DFT results

Within r²SCAN-L, the hafnium ruthenium palladium phosphide Hf2RuPdP2 (space group No. 25) (remark: doubtful: it includes the strain energy of another functional's geometry) is found to have an E − E(I-42d ordering) of 3.140 meV/atom.

CaZn5Ga7 (space group Imm2) was studied in DFT-r2SCAN, where its real part of the dielectric function at 633 nm equals -35 and its imaginary relative permittivity (2nk) at 633 nm equals 30.